Simulation summary

Compound; Symmetry; Method; Remark; Result
Na3Ni2SnO6; P-1; r2SCAN+U; -; net moment 3.0 μB/formula unit
Nb₂LiKO₄; P3̄m1, trigonal; r2SCAN+rVV10; -; magnetic moment per formula unit 0.00 μB
magnesiochromite (Cr₂MgO₄); -; vdW-DF2; in its own antiferromagnetic order; net moment 0.00 μB/formula unit
sulvanite NbCu₃Se₄; -; r2SCAN+rVV10; -; magnetic moment per formula unit 0.00 μB
NaLiMgZn2Sn2S8; P-4; DFT (r2SCAN); -; total spin moment per formula unit 0.00 μB
Ba4CuInBi4; P21; DFT (r2SCAN); -; net magnetic moment 0.00 μB per formula unit
V₃In₃Ni₂O₁₄; P31m, trigonal; DFT (r2SCAN); -; total magnetic moment per formula unit 0.00 μB
CuAl2Si4O12; P-1; r2SCAN+U+rVV10; the magnetic order is undecided; net magnetic moment 1.00 μB per formula unit
Li2CuW2O8; P-1; hybrid DFT (HSE06); -; net magnetic moment 0.00 μB/formula unit
BeIrLu; P6̄m2, hexagonal; DFT (r2SCAN); -; net moment per formula unit 0.00 μB
AlEr₂Ge₂; P4/mbm, tetragonal; DFT (r2SCAN); 4f moments left out; total magnetic moment per formula unit 0.00 μB
SrP2O6; P21; r2SCAN+rVV10; -; net magnetic moment 0.00 μB/formula unit